Calculated properties

| formula | symmetry | theory | result |
|---|---|---|---|
| ilmenite-type zinc metastannate | - | r²SCAN | unit-cell volume (hexagonal axes, 30 atoms) 342.0 Å³ |
| NbTiSrBaO₆ | F4̄3m, No. 216 | r²SCAN | unit-cell volume (Z = 4) 517.9 Å³ |
| 1T-vanadium ditelluride | P3̄m1, No. 164 | HSE06+D3(BJ) | unit-cell volume 71.52 Å³; number of formula units Z 1 |
| Pd₂YLa | P4/mmm, No. 123 | r²SCAN+SOC | unit-cell volume (Z = 1) 92.18 Å³; volume per atom 23.04 Å³ |
| Nb₇HTe₂ | Imm2, No. 44 | r²SCAN+rVV10 | unit-cell volume 372.0 Å³; number of formula units Z 2 |
| Ba₂Li₄As₃P | Amm2, No. 38 | LDA | unit-cell volume 403.0 Å³; number of formula units Z 2; volume per atom 20.15 Å³ |
| MoTiN | P4/nmm, No. 129 | PET-OMAD-S (machine-learned potential) | unit-cell volume 69.14 Å³; number of atoms in the cell 6 |
| PdBiI | P2₁3, No. 198 | r²SCAN | unit-cell volume 330.5 Å³; number of atoms in the cell 12 |
| ruthenium diselenide (RuSe₂) | P3̄m1, No. 164 | LDA | unit-cell volume (Z = 1) 54.75 Å³ |
| AuK₂Br₄ | P4/mmm, No. 123 | HSEsol | unit-cell volume (Z = 1) 232.9 Å³ |
| potassium hexafluorobromate (KBrF₆) | R3̄m, No. 166 | PBE0 | unit-cell volume (hexagonal axes, Z = 3) 389.8 Å³; volume per atom 16.24 Å³ |
| NaLaMn2O6 | R32 | r²SCAN+U | unit-cell volume (hexagonal axes, Z = 3) 317.4 Å³; volume per atom 10.58 Å³ |